DFT results

| compound | symmetry | case | method | remark | result | observed |
|---|---|---|---|---|---|---|
| Cs3AsS4 | Pnma, no. 62 | arsenic-on-sulfur antisite, Wyckoff position 8d at (0.17, 0.59, 0.96), chemical potential limit that minimizes the defect formation energy | r²SCAN+rVV10 with HSE06 band edges | - | formation energy with the Fermi level at midgap 1.39 eV | - |
| Sc2MgAu6 | C2/m | - | r2SCAN | - | avg. Bader charge (Sc) 1.69 e; avg. Bader charge (Mg) 1.63 e; avg. Bader charge (Au) -0.84 e | - |
| PaCu2Sn | P6_3/mmc, no. 194 | - | r2SCAN | - | optical absorption per unit volume of a small spherical particle in water between 400 and 700 nm 13 μm²/μm³; optical absorption per unit volume of a small spherical particle in water between 700 and 1350 nm 4.2 μm²/μm³ | - |
| Fr2KSbBr6 | Fm-3m | - | r²SCAN+rVV10 | - | conduction-band effective mass 0.58 m_0 | - |
| TiNb2Ge | Cmcm, no. 63 | - | r2SCAN | - | 4p orbital population per Ge atom (occupied states) 3.1; Ge 4p-band center vs. EF (occupied states) -3.03 eV | - |
| Ga2AlAsTe3 | Cm | - | r²SCAN+rVV10 | - | density-of-states mass of conduction electrons 0.46 m_0; conduction-band effective DOS at room temperature 8e+18 cm⁻³; E_CB2 − E_CB1 0.19 eV; hole effective mass mp* 0.53 m_0; m*_DOS,h 1.6 m_0; effective density of states for holes at room temperature 5.2e+19 cm⁻³ | - |
| Sr5Al9 | R-3m, no. 166 | neutral vacancy on the aluminum sublattice, 6c site (0, 0, 0.38), under Al-rich conditions | r2SCAN | - | formation energy without structural relaxation 1.48 eV | - |
| Ta3Si | P42/n | - | r2SCAN | - | elastic constant C11 325 GPa; elastic constant C12 194 GPa; elastic constant C13 152 GPa; elastic constant C33 343 GPa; elastic constant C44 103 GPa; elastic constant C66 117 GPa | - |
| P2S7 | P21/c | - | r²SCAN+rVV10 | - | incompressibility 12 GPa | - |
| BiMnO4 | P2/c | - | HSE06 | - | computed minimum direct energy gap 1.27 eV; computed band gap with SOC 1.22 eV | - |
| Hf2NiZnN | P4/nmm, no. 129 | - | r2SCAN | - | avg. Bader charge (Hf) 1.73 e; avg. Bader charge (Ni) -1.40 e; avg. Bader charge (Zn) -0.05 e; avg. Bader charge (N) -2.00 e | - |
| NbAs | I41md | at 600 K | r2SCAN | - | cubic force at classical thermal amplitudes (% of harmonic) 18; four-phonon percentage of the total scattering rate of heat-carrying phonons 14; coherences' conductivity κC as a percentage of total lattice thermal conductivity 1 | - |
| LaSnO | P4/nmm, no. 129 | - | r2SCAN | - | zz component of the La electric-field-gradient tensor in its principal axis system 1.32 ×10²¹ V/m²; (Vxx − Vyy)/Vzz at the La site 0.00; absolute value of the nuclear quadrupole coupling constant of lanthanum 6.56 MHz; highest nuclear quadrupole resonance frequency of lanthanum 1.40 MHz; zz component of the Sn electric-field-gradient tensor in its principal axis system -23.7 ×10²¹ V/m²; (Vxx − Vyy)/Vzz at the Sn site 0.00 | - |
| HfV2O5 | Cc, no. 9 | - | r²SCAN+U | - | E_f -3.00 eV atom⁻¹ | - |
| Ca2CrSbO6 | P2_1/c, no. 14 | - | r²SCAN+U | - | K/μ 1.78; longitudinal sound velocity 7.81 km s⁻¹; transverse sound velocity 4.43 km s⁻¹; Debye velocity 4.93 km s⁻¹; θ_Debye 650 K; minimum lattice thermal conductivity κ_min 1.8 W/(m K) | - |
| Ba2IrZnO6 | Fm-3m, no. 225 | at 6 GPa | HSE06 | not the ground state | softest optical mode frequency at q = 0 (negative if unstable) 124.7 1/cm | - |
| In5N3Sb2 | R3m | - | PBEsol | doubtful | density of states within about 0.2 eV of the Fermi energy 0.307 states/eV per atom | - |
| CuMnV4O12 | C2, no. 5 | - | r²SCAN+U | - | hole effective mass at 17° from the c axis 11 m_0; hole mass along the b-axis 22 m_0; mh* (17° from a*) 31 m_0 | - |
| CmCl3 | P63/m | - | r²SCAN shifted to the HSE06 gap | - | long-wavelength index of refraction 1.90; electronic part of the relative permittivity (εel) 3.63; n(589 nm) 1.94; optical anisotropy Δn in the long-wavelength limit 0.045; optical anisotropy Δn (589 nm) 0.048; Abbe value 43 | - |
| W2RhZn | P4/nmm, no. 129 | - | r2SCAN | - | cell volume per atom 14.8 Å³ per atom | - |
| Sr2TbAlSe5 | Cmc2_1, no. 36 | aluminum-on-terbium antisite | r²SCAN+rVV10 with HSE06 band edges | - | zero-phonon line (ZPL) for electron capture at q = +1 2.21 eV; relaxation energy for electron capture in charge state +1 0.78 eV; average phonon energy for electron capture in charge state +1 21 meV; lower limit of the Huang-Rhys parameter for electron capture at q = +1 37.4; classical electron capture barrier for charge state +1 0.66 eV; peak photon energy emitted if electron capture by the +1 charge state is radiative 1.43 eV | - |
| Ba3Pt4In2Ga2 | P-3m1, no. 164 | - | r2SCAN | - | bare Drude plasma energy 3.98 eV; minimum Drude plasma frequency over polarization directions 3.10 eV; lowest plasmon energy ħω_pl 9.93 eV; plasmonic quality factor −ε1/ε2 at 633 nm 0.24; percentage of solar radiation absorbed by an opaque slab 41 %; daylight transmittance of a 10 nm film 33 % | - |
| La2WO6 | P2/c | - | r2SCAN | - | E_hull 19 meV atom⁻¹; cohesive energy 6.91 eV atom⁻¹; ρ 7.20 g/cm³; formation energy with SOC -3.249 eV atom⁻¹ | La2WO6 (phase not stated): formation enthalpy = -2807 kJ/mol |
| Hf4PdC3 | R-3m, no. 166 | - | r2SCAN | - | ε2^inter(0.5 eV) 55; ε2^inter(0.75 eV) 41; ε2^inter(1 eV) 32; ε2^inter(1.25 eV) 25; ε2^inter(1.5 eV) 17; ε2^inter(2 eV) 17 | - |
| CaZn3O4 | Amm2 | - | PBEsol | - | cell volume per atom 13.5 Å³ per atom | - |
| PtVO4 | I4_1md, no. 109 | - | r2SCAN | - | E_hull 37 meV atom⁻¹; cohesive energy 5.27 eV atom⁻¹; ρ 8.30 g/cm³; formation energy with SOC -1.668 eV atom⁻¹ | - |
| MgNiRhGe | F-43m, no. 216 | - | r2SCAN | - | 3d orbital population per Ni atom (occupied states) 9.0; Ni 3d-band center vs. EF (occupied states) -2.06 eV; 4d orbital population per Rh atom (occupied states) 8.7; Rh 4d-band center vs. EF (occupied states) -3.03 eV; 4s orbital population per Ge atom (occupied states) 1.4; Ge 4s-band center vs. EF (occupied states) -10.07 eV | - |
| SrGdAgTe3 | Cmcm, no. 63 | - | r²SCAN+rVV10 | - | tellurium 5s band centre (filled states only, valence band top at zero) -10.83 eV; 5p orbital population per Te atom (occupied states) 4.9; tellurium 5p band centre (filled states only, valence band top at zero) -2.27 eV | - |
| Al3As2Sb | Imm2 | - | revTPSS | doubtful | hole effective mass (harmonic mean over directions) 0.244 m_0 | - |
| CaEuFeSbO6 | Pm, no. 6 | - | r²SCAN+U | - | E_hull 29 meV atom⁻¹; ρ 6.33 g/cm³; formation energy with SOC -2.471 eV atom⁻¹ | - |
| Mg2Ni3Si5 | Cmc2_1, no. 36 | - | r2SCAN | - | mean Bader basin volume V_Bader of Mg 5.3 Å3; mean Bader basin volume V_Bader of Ni 15.2 Å3; mean Bader basin volume V_Bader of Si 15.7 Å3 | - |
| Ag4BiF8 | R-3m, no. 166 | - | r2SCAN | - | logarithmic volume derivative of the magnetic moment 0.03; bulk modulus B 25.4 GPa | - |